Crystal & Space group & System & Method & Remark & Result \\
\hline
WNi8 & #139 & - & DFT-r2SCAN & - & shear modulus μ 101 GPa; modulus of elasticity 265 GPa; Poisson's coefficient ν 0.32; density ρ 11 g/cm³; bulk modulus of elasticity 241 GPa; universal elastic anisotropy index 1.1 \\
wurtz-stannite Cu2CdSiS4 & - & N_S center, at (0, 0.71, 0.34), Wyckoff 2a & DD-RSH-CAM & further charges may be stable & acceptor ionization energy (0/-1) 1.49 eV; transition level ε(0/-1) measured down from the CBM 1.51 eV \\
LaIrBr & #164 & - & r2SCAN+rVV10 & - & R(450 nm) 38 %; R(550 nm) 40 %; R(633 nm) 36 %; R(650 nm) 37 % \\
SnGeSe3 & P-31m & - & rev-vdW-DF2 & - & compression modulus 31 GPa \\
C24H20Br2N2O4 & P-1 & - & r2SCAN+rVV10 & - & electron density-of-states effective mass 3.4 m_e; N_C (300 K) 1.6e+20 cm⁻³; CB1–CB2 separation 0.08 eV; m_h* 12 m_e; hole DOS effective mass 13 m_e; hole effective density of states (Nv) at 300 K 1.1e+21 cm⁻³ \\
Cs2K3CuSb2 & R-3m & - & r2SCAN+rVV10 & - & 5p orbital population per Cs atom (occupied states) 6.0; occupied Cs 5p band center relative to the valence band maximum -9.75 eV; 3p orbital population per K atom (occupied states) 6.0; occupied K 3p band center relative to the valence band maximum -14.91 eV; 3d orbital population per Cu atom (occupied states) 9.9; occupied Cu 3d band center relative to the valence band maximum -1.84 eV \\
Li2CaGeO4 & I-42m & - & Boltzmann equation in r2SCAN+rVV10 & - & r2SCAN BTE coherent share of κ_lat at 300 K 4.01 %; anisotropy factor κ_lat(max)/κ_lat(min) at T = 300 K from the BTE with the r2SCAN meta-GGA 1.51; lattice contribution to the thermal conductivity along the least conducting axis at 300 K, calculated by solving the BTE with the r²SCAN functional 6.66 W m⁻¹ K⁻¹; ⟨Γ/ω⟩ (phonon BTE, r2SCAN, 300 K) 1.72 %; isotropic average of the lattice thermal conductivity tensor at 300 K (Boltzmann transport, r2SCAN meta-GGA) 8.94 W m⁻¹ K⁻¹ \\
lanthanum bismuthide (100) (Fm-3m)/strontium carbonate (101) (Pnma) & - & - & r2SCAN+rVV10 & - & smallest cross-interface atomic separation 2.51 Å; interface dipole potential 1.57 eV \\